Simulation summary

According to PBEsol, Na2TlBiI4Br2 [P1, no. 1] has a conventional cell volume (10 atoms) of 382.2 Å³ and a volume per atom of 38.22 Å³. According to PBEsol, GaSi3C3N [Pm, no. 6] has a unit cell volume of 84.18 Å³ and a number of atoms in the cell of 8. According to MACE-MPA-0 (machine-learned potential), TiCoSi [C2/m, no. 12] has a volume of the conventional unit cell (12 atoms) of 171.5 Å³. According to PBEsol, Nb5Te4 [I4/m, no. 87] has a volume of the unit cell (18 atoms) of 382.5 Å³.